Calculations on electrons in Br6SrTh (Pmma) with HSE06 + SOC yield a Seebeck coefficient S at T = 900 K and doping concentration 1e+18 cm⁻³ of -700 μV K⁻¹, a Seebeck coefficient S at T = 900 K and doping concentration 1e+19 cm⁻³ of -501 μV K⁻¹, a Seebeck coefficient S at T = 900 K and doping concentration 1e+20 cm⁻³ of -304 μV K⁻¹ and a Seebeck coefficient S at T = 900 K and doping concentration 1e+21 cm⁻³ of -116 μV K⁻¹.
With HSE06 + SOC, we obtain for holes in Ge2N2O (Cmc2_1) a Seebeck coefficient S at T = 900 K and doping concentration 1e+18 cm⁻³ of 811 μV K⁻¹, a Seebeck coefficient S at T = 900 K and doping concentration 1e+19 cm⁻³ of 613 μV K⁻¹, a Seebeck coefficient S at T = 900 K and doping concentration 1e+20 cm⁻³ of 416 μV K⁻¹ and a Seebeck coefficient S at T = 900 K and doping concentration 1e+21 cm⁻³ of 225 μV K⁻¹.
Calculations on electrons in LiS2Sb (C2/c) with r2SCAN + SOC (remark: The undoped crystal's own electrons and holes change the coefficient by 10 μV/K or more up to 10¹⁸ per cm³ at 600 K and up to 10¹⁹ at 900 K, and the second set's often at heavier doping and lower temperature too. Those values hang on the gap, and on giving electrons and holes the same relaxation time. r2SCAN usually makes a gap too narrow. HSE06 gives these bands a gap of 0.92 eV) yield a Seebeck coefficient S at T = 900 K and doping concentration 1e+18 cm⁻³ of -208 μV K⁻¹, a Seebeck coefficient S at T = 900 K and doping concentration 1e+19 cm⁻³ of -444 μV K⁻¹, a Seebeck coefficient S at T = 900 K and doping concentration 1e+20 cm⁻³ of -281 μV K⁻¹ and a Seebeck coefficient S at T = 900 K and doping concentration 1e+21 cm⁻³ of -109 μV K⁻¹.
Calculations on electrons in N2SrZr (R-3m) with HSE06 + SOC yield a Seebeck coefficient S at T = 900 K and doping concentration 1e+18 cm⁻³ of -606 μV K⁻¹, a Seebeck coefficient S at T = 900 K and doping concentration 1e+19 cm⁻³ of -412 μV K⁻¹, a Seebeck coefficient S at T = 900 K and doping concentration 1e+20 cm⁻³ of -221 μV K⁻¹ and a Seebeck coefficient S at T = 900 K and doping concentration 1e+21 cm⁻³ of -76 μV K⁻¹.
With r2SCAN + SOC, we obtain for electrons in HK2S4SbZn (P-1) a Seebeck coefficient S at T = 900 K and doping concentration 1e+18 cm⁻³ of -730 μV K⁻¹, a Seebeck coefficient S at T = 900 K and doping concentration 1e+19 cm⁻³ of -532 μV K⁻¹, a Seebeck coefficient S at T = 900 K and doping concentration 1e+20 cm⁻³ of -335 μV K⁻¹ and a Seebeck coefficient S at T = 900 K and doping concentration 1e+21 cm⁻³ of -148 μV K⁻¹.
With r2SCAN + SOC, we obtain for electrons in normal spinel magnesium indium sulfide a Seebeck coefficient S at T = 900 K and doping concentration 1e+18 cm⁻³ of -616 μV K⁻¹, a Seebeck coefficient S at T = 900 K and doping concentration 1e+19 cm⁻³ of -419 μV K⁻¹, a Seebeck coefficient S at T = 900 K and doping concentration 1e+20 cm⁻³ of -227 μV K⁻¹ and a Seebeck coefficient S at T = 900 K and doping concentration 1e+21 cm⁻³ of -81 μV K⁻¹.
With r2SCAN + SOC, we obtain for electrons in F6Sn2Sr (C2/c) a Seebeck coefficient S at T = 900 K and doping concentration 1e+18 cm⁻³ of -739 μV K⁻¹, a Seebeck coefficient S at T = 900 K and doping concentration 1e+19 cm⁻³ of -541 μV K⁻¹, a Seebeck coefficient S at T = 900 K and doping concentration 1e+20 cm⁻³ of -343 μV K⁻¹ and a Seebeck coefficient S at T = 900 K and doping concentration 1e+21 cm⁻³ of -148 μV K⁻¹.
Calculations on holes in black phosphorus (Cmce) with r2SCAN + SOC (remark: The undoped crystal's own electrons and holes change the coefficient by 10 μV/K or more up to 10¹⁹ per cm³ at 300 K, up to 10¹⁹ at 600 K and up to 10²⁰ at 900 K, and the second set's often at heavier doping and lower temperature too. Those values, of which some even have their sign reversed, hang on the gap, and on giving electrons and holes the same relaxation time. r2SCAN can close a real gap. HSE06 gives these bands a gap of 0.41 eV) yield a Seebeck coefficient S at T = 900 K and doping concentration 1e+18 cm⁻³ of -31 μV K⁻¹, a Seebeck coefficient S at T = 900 K and doping concentration 1e+19 cm⁻³ of 4 μV K⁻¹ and a Seebeck coefficient S at T = 900 K and doping concentration 1e+20 cm⁻³ of 103 μV K⁻¹.